Y3SbO7 (space group Cmcm) was studied in DFT-r2SCAN, where its Raman shift of the strongest line equals 726 cm-1, its percent of the area under the Raman spectrum due to the strongest band equals 34, its Raman scattering efficiency of the most intense mode equals 130 ×10⁻⁹ per cm per sr, its spectrally integrated Raman efficiency (all bands) equals 390 ×10⁻⁹ per cm per sr and its ⟨ε∞⟩ equals 3.92.

Within DFT-r2SCAN, Ba2Pt5P (space group I4mm) is found to have a mean imaginary dielectric constant ε₂ due to interband transitions at wavelengths of 800 to 2500 nm of 12.

Within DFT-r2SCAN, GaPdV2 (space group P4/mmm) is found to have an average Bader charge of V of 0.71 e, an average Bader charge of Pd of -1.19 e and an average Bader charge of Ga of -0.24 e.

Within DFT-r2SCAN, IrZn2 (space group Cmcm) is found to have a bulk resistivity times mean free path along the axis where the product is largest of 23.4 ×10⁻¹⁶ Ω m².

Within r2SCAN+rVV10, tetragonal HfSiO4(101) covered by tetragonal OsAl2(101) is found to have a work of separation W_sep of 2.38 J/m^2, a shortest film–substrate distance of 1.80 Å and an interface dipole of 1.87 eV.

delafossite ScAgO2 was studied in r2SCANh, of the electrons alone, at long wavelengths, where its double refraction equals 0.090 and its RI equals 2.232.

MgTeO4 (space group P2_1/c) was studied in DFT-r2SCAN, where its electric field gradient (EFG) Vzz at magnesium nuclei equals -1.31 ×10²¹ V/m², its asymmetry parameter η of the Mg EFG tensor equals 0.88, its Mg quadrupolar coupling constant CQ (absolute value) equals 6.32 MHz, its highest NQR transition frequency for Mg equals 1.70 MHz, its electric field gradient (EFG) Vzz at tellurium nuclei equals -28.6 ×10²¹ V/m² and its asymmetry parameter η of the Te EFG tensor equals 0.13.

Within r2SCAN+U, UNiBa2O6 (space group Fm-3m) is found to have a lowest optical phonon frequency of 59 cm-1.

Cs2Tl3OsO6 (space group C2/m) was studied in DFT-r2SCAN, where its density of electronic states at εF equals 0.24 per eV per atom.

Within r2SCAN+U shifted to the HSE06 gap, Mn2Na2O3 (space group P4_32_12) is found to have a RI (long-wavelength limit) of 1.86, a high-frequency dielectric constant of 3.45, a refractive index at 589 nm of 1.96, a long-wavelength birefringence of 0.008, an optical birefringence at 589 nm of 0.022 and a direct absorption edge (α = 1 μm⁻¹) of 2.35 eV.

Within DFT-r2SCAN, Pd4HfSc5 (space group P4/mmm) is found to have a reflectance (λ = 450 nm) of 36 %, a reflectance (λ = 550 nm) of 47 %, a reflectance (λ = 633 nm) of 63 % and a reflectance (λ = 650 nm) of 65 %.

Within DFT-r2SCAN, PuNpAc2N6 (space group P2_1/c) is found to have a m(Np) of -1.05 μ_B and a m(Pu) of 2.05 μ_B.

FeLiSiO4 (space group Pc) was studied in r2SCAN+U, where its average Bader charge of Li equals 0.90 e, its average Bader charge of Fe equals 1.89 e, its average Bader charge of Si equals 3.31 e and its average Bader charge of O equals -1.52 e.

Within r2SCAN+rVV10, HfSnCl6 (space group R-3) is found to have a magnetic moment of 0.00 μ_B/atom.

CaIr6Ge3Si (space group P-6m2) was studied in DFT-r2SCAN, where its bare plasma frequency ωpl equals 3.41 eV, its Fermi velocity vF (rms) equals 4.70 ×10⁵ m/s, its resistivity–mean free path product (ρλ) equals 20.9 ×10⁻¹⁶ Ω m², its minimum unscreened plasma frequency equals 3.35 eV, its largest principal plasma frequency equals 3.44 eV and its ρ0λ along the best axis equals 20.2 ×10⁻¹⁶ Ω m².

Sm5Ga3 (space group P4/ncc) was studied in DFT-r2SCAN, where its Sm 5d orbital occupancy per atom equals 2.1, its normalized first moment of the occupied Sm 5d projected density of states about EF equals -1.38 eV, its Ga 4s orbital occupancy per atom equals 1.2, its normalized first moment of the occupied Ga 4s projected density of states about EF equals -6.05 eV, its Ga 4p orbital occupancy per atom equals 2.4 and its normalized first moment of the occupied Ga 4p projected density of states about EF equals -1.47 eV.

Within r2SCAN+rVV10, Ra2PbSe3 (space group Immm) is found to have an average Bader charge of Ra of 1.46 e, an average Bader charge of Pb of 0.95 e and an average Bader charge of Se of -1.29 e.

V4GeC2As (space group P-6m2) was studied in DFT-r2SCAN, where its average Bader charge of V equals 1.32 e, its average Bader charge of Ge equals -0.78 e, its average Bader charge of C equals -1.78 e and its average Bader charge of As equals -0.93 e.

MnCoP (space group Pnma) (double counting: fixed, bands: r2scan, kelvin: 600) was studied in r2SCAN+DMFT at 600 K with a fixed double counting, where its magnetic-ion share of the DMFT DOS at the gap edge where that share is smaller (0 if gapless or if a wide band sets the gap) equals 0.00 %.

Within DFT-r2SCAN, Ga3PdSc (space group Pm-3m) is found to have a Pd quadrupolar coupling constant CQ (absolute value) of 42.2 MHz and a highest NQR transition frequency for Pd of 12.6 MHz.

Within DFT-r2SCAN, Ti5C4O (space group R-3m) is found to have a plasma frequency ωp of 3.8 eV, an RMS Fermi speed of 0.36 ×10⁶ m/s, an electronic density of states N(EF) for both spin directions of 0.45 per eV per atom, an electron–phonon coupling constant λ of 1.08, a λtr of 1.21 and an energy below which phonons contribute 50% of the transport coupling constant λtr of 31 meV.

ScAgCaTe3 (space group P2_1/m) was studied in r2SCAN+rVV10, where its CBM effective mass equals 0.47 mₑ.

C8H12MnN2O4S (space group Pmc2_1) was studied in r2SCAN+rVV10, where its mean N Bader volume equals 12.6 Å^3, its mean H Bader volume equals 5.9 Å^3, its mean Mn Bader volume equals 10.4 Å^3, its mean C Bader volume equals 10.5 Å^3, its mean O Bader volume equals 15.5 Å^3 and its mean S Bader volume equals 3.5 Å^3.

C24H16F4I2N2 (space group P-1) (-1.2% uniaxial strain along [010]) was studied in vdW-DF-cx (remark: doubtful: the cells may differ in a second way, such as a distortion that only some of them made, so their differences needn't come from the stated change), where its directionally averaged hole effective mass (harmonic mean) equals 4.849 mₑ.

A neutral palladium monovacancy (10-fold site) in Bi2InPd7Te2 (space group I4/mmm) (24-atom cell, from the pure elements) was studied in DFT-PBEsol, where its formation enthalpy equals 1.16 eV.

A two-dimensional structure of Au2SnF8 (space group P-1) (2 layers) was studied in r2SCAN+D3(BJ), where its cleavage energy equals 0.33 J/m^2.

Mn4La3CaO10 (space group Pc) was studied in r2SCAN+U, where its mh* (∥ a) equals 0.33 mₑ and its mh* along b equals 4.9 mₑ.

Within r2SCAN with HSE06 band edges, a chromium-for-titanium substitution in β-barium orthotitanate (remark: Its formation energy is below zero at every Fermi level, so either the crystal takes up this defect in bulk, or a competing phase that would limit it isn't listed) is found to have a double acceptor level (−/2−) above Ev of 5.11 eV, a double acceptor level (−/2−) below Ec of 0.63 eV, a transition level (2−/4−) above Ev of 5.43 eV and a transition level (2−/4−) below Ec of 0.31 eV.

Within HSE06 with spin–orbit coupling, valence-band holes in Pb6S5 (space group C2/m) is found to have a thermoelectric power at 300 K and a carrier density of 1e+18 cm⁻³ of -13 μV K⁻¹, a thermoelectric power at 300 K and a carrier density of 1e+19 cm⁻³ of -11 μV K⁻¹, a thermoelectric power at 300 K and a carrier density of 1e+20 cm⁻³ of 10 μV K⁻¹ and a thermoelectric power at 300 K and a carrier density of 1e+21 cm⁻³ of 27 μV K⁻¹.

Within r2SCAN+rVV10, In2Zn3Se6 (space group R3) (at 300 K) is found to have a κph ∥ a of 4.3 W/(m·K), a κph ∥ b of 4.3 W/(m·K) and a c-axis phonon thermal conductivity kph of 4.3 W/(m·K).

Within DFT-PBEsol, La2Ni4Al3Si (space group P-4m2) is found to have an E_f of -0.58 eV/atom.

Zn4P6N12Te (space group I-43m) was studied in DFT-r2SCAN (remark: without LO-TO splitting), where its ω_max(Γ) equals 1144 cm-1.